[r2SCAN meta-GGA] IrO6Y3 [R-3, No. 148]: magnetic moment per formula unit = 0.00 μB
[r2SCAN meta-GGA] Co4Fe7Ni4Pd4Pt [I4mm, No. 107] (remark: another spin order may be lower): magnetic moment per formula unit = 32.45 μB
[rev-vdW-DF2] Cs3CuLi2S2Se [P2_1/m, No. 11]: magnetic moment per formula unit = 0.00 μB
[r2SCAN meta-GGA] CsCl-type HgLi [Pm-3m, No. 221]: magnetic moment per formula unit = 0.00 μB
[r2SCAN meta-GGA] Gd2PdRu [Fm-3m, No. 225]: magnetic moment per formula unit = 14.15 μB
[r2SCAN meta-GGA] CrIn4MgSe8 [R3m, No. 160] (remark: another spin order may be lower): magnetic moment per formula unit = 3.75 μB
[r2SCAN meta-GGA] CrFrSe2 [R-3m, No. 166] (remark: another spin order may be lower): magnetic moment per formula unit = 3.0 μB
[optB88-vdW] CoFe2Se4 [C2/m] (remark: other calculations of this phase find no net moment): magnetic moment per formula unit = 2.12 μB
[r2SCAN meta-GGA] Co3Pd [I4/mmm, No. 139]: magnetic moment per formula unit = 6.2 μB
[DFT (PBEsol)] LaMn3Rh3P4 [P-6m2] (remark: another spin order may be lower): magnetic moment per formula unit = 2.41 μB
[r2SCAN meta-GGA] lithiated spinel LiO2Ti: magnetic moment per formula unit = 0.00 μB
[DFT (PBEsol)] Al16Co7Li6 [Fm-3m, No. 225]: magnetic moment per formula unit = 0.00 μB
[r2SCAN meta-GGA] Mo3O12TiZn4 [Cm, No. 8]: magnetic moment per formula unit = 0.00 μB
[r2SCAN+U] KMnO2 [C2/m, No. 12]: magnetic moment per formula unit = 0.00 μB
[r2SCAN meta-GGA] O11Sc2Si4 [C222_1, No. 20]: magnetic moment per formula unit = 0.00 μB
[LAK] In5RhSm [P4/mmm, No. 123] (remark: other calculations of this phase find no net moment): magnetic moment per formula unit = 5.76 μB